Simulation summary

r2SCAN gives Au$_{2}$Pd$_{6}$Y in P4$_{2}$/mnm a field gradient Vzz (Y) of 1.28 ×10²¹ V/m² and a field gradient's asymmetry (Y) of 0.15. r²SCAN+U+rVV10 gives Br$_{6}$NiRbRh in P312 an electron mass (in the ab plane) of 6.9 m_e and an electron mass (along c) of 6.1 m_e. r2SCAN gives AgTe$_{2}$Zr$_{6}$ in P-62m a reflectance (450 nm) of 50 %, a reflectance (550 nm) of 55 %, a reflectance (633 nm) of 54 % and a reflectance (650 nm) of 55 %. HSE06 gives antisite La on the Ga sublattice in orthorhombic perovskite lanthanum gallate a transition level above valence band (+1/0) of 0.61 eV and a transition level below conduction band (+1/0) of 4.81 eV. r2SCAN gives Ba$_{2}$O$_{6}$PuTa in Fm-3m a mean electron effective mass of 0.71 m_e. SevenNet-l3i5+D3(BJ) (machine-learned potential) predicts that BaGeAs2O8 in C2/m (+1% biaxial strain in the (001) plane, other dimensions held) (remark: without LO-TO splitting) has a highest zone-center phonon frequency of 875 cm-1. r²SCAN+rVV10 gives P4/mmm TiAlN$_{2}$ (110) [rock salt (100)] grown on P2$_{1}$/c As$_{2}$Se$_{3}$ (010) (remark: this method failed a lab check: work of separation) a work of separation of 0.982 J/m². r²SCAN+rVV10 gives SnTe$_{5}$ in P2/m a formation energy of -0.06 eV/atom. r2SCAN predicts that Mg on the Ag site in AgBaS$_{2}$ScSe in Cmcm (1 in 6) has a theoretical widest gap near the Fermi level of 1.540 eV and a theoretical gap between filled and empty levels of 0.000 eV. r2SCAN gives Al$_{3}$Ge$_{3}$Mg in R-3 an electrons per atom (filled shells, Al 3p) of 1.9, a band centre from the Fermi level (filled shells, Al 3p) of -4.40 eV, an electrons per atom (filled shells, Ge 4s) of 1.4, a band centre from the Fermi level (filled shells, Ge 4s) of -8.07 eV, an electrons per atom (filled shells, Ge 4p) of 3.2 and a band centre from the Fermi level (filled shells, Ge 4p) of -2.52 eV. r2SCAN gives AsHf$_{2}$Rh in P2$_{1}$/m a states at Fermi level with spin-orbit coupling of 0.59 per eV per atom. r²SCAN+SOC predicts that zirconium silicon selenide in P4/nmm (remark: The undoped crystal's own electrons and holes change the coefficient by 10 μV/K or more up to 10²⁰ per cm³ at 300 K, up to 10²⁰ at 600 K and up to 10²¹ at 900 K, and the second set's often at heavier doping and lower temperature too. Those values hang on the overlap, and on giving electrons and holes the same relaxation time. r2SCAN can close a real gap. HSE06 gives these bands no gap) has a undoped Seebeck coefficient (600 K) of 12 μV/K and a undoped Seebeck coefficient (900 K) of 15 μV/K. HSE06 gives double perovskite CoO$_{6}$Sr$_{2}$U a sizes of the largest moments within atomic spheres (Co) of 2.63 μB. r²SCAN+U predicts that CoK$_{2}$O$_{2}$ in P2$_{1}$/c has a bulk modulus of 35 GPa. r2SCAN gives BLiSi$_{2}$ in P4$_{2}$/nmc a bulk over shear modulus of 1.17, a longitudinal sound speed of 9.85 km/s, a transverse sound speed of 6.23 km/s, a mean sound speed of 6.85 km/s, a Debye temperature of 871 K and a minimum lattice thermal conductivity of 2.3 W/(m K). PBEsol predicts that CaO$_{8}$ThV$_{2}$ in I-4 has a density of 5.59 g/cm³ and an energy above competing phases of 32 meV/atom.